* Ti5W4 (P-3m1): r2SCAN+SOC unit cell volume 145.7 Å³, number of formula units Z 1
* Rh2(TeO3)3 (Pnma): DFT (r2SCAN) unit cell volume (56 atoms) 741.4 Å³
* CaNaP (P4/nmm): PET-MAD-S 1.6 (machine-learned potential) volume of the conventional unit cell (Z = 2) 137.4 Å³
* Zr5Ga3S (P63/mcm): DFT (r2SCAN) cell volume V 346.7 Å³, number of atoms in the cell 18
* Li3NaSe3TeTi (P212121): r2SCAN+rVV10 cell volume V 891.0 Å³, number of formula units Z 4, volume per atom 24.75 Å³
* Ga$_{4}$BaC$_{5}$ (P$\bar{1}$): r2SCAN+rVV10 volume of the unit cell 1276 Å³, number of formula units Z 8, volume per atom 15.95 Å³
* AlGaP$_{2}$ (P$\bar{4}$m2): DFT (PBE) conventional cell volume 83.46 Å³, number of formula units Z 1, volume per atom 20.86 Å³
* gallium mononitride: DFT (LDA) volume of the conventional unit cell (4 atoms) 44.69 Å³